Computed values

crystal, symmetry, system, functional, remark, result
Co2C, Pnnm, -, r2SCAN, -, centroid of the Co-projected phonon DOS 232 cm^-1; centroid of the C-projected phonon DOS 588 cm^-1
ordered Zn₀.₂₅Cd₀.₅Hg₀.₂₅S, P4̄2m, -, HSE06, -, mean atomic volume 24.1 Å³ per atom
PbNiIn₂O₆, R3, -, r2SCAN+U, -, hole effective mass in the ab plane 5.2 m_e
CsCuSiS₄, I4/mcm, -, r2SCAN, -, volumetric mass density 2.64 g/cc; E_hull (compound itself excluded from the hull) 38 meV per atom; atomization energy per atom 3.83 eV per atom
V7S8, P-1, at 300 K, r2SCAN, -, 50% thermal conductivity accumulation frequency 77 cm^-1; 90% thermal conductivity accumulation frequency 143 cm^-1
a-Se₀.₅₂Te₀.₃₅Ge₀.₁₃, -, -, r2SCAN, a learned potential made the glass, DC dielectric constant 18.052
hexagonal La2O3, P-3m1, interstitial O, r2SCAN with HSE06 band edges, -, (0/2-) CTL above the VBM 2.10 eV; (0/2-) CTL below the CBM 3.19 eV
KPd₂P₂, I4/mmm, -, r2SCAN+SOC, -, mean atomic volume 21.5 Å³ per atom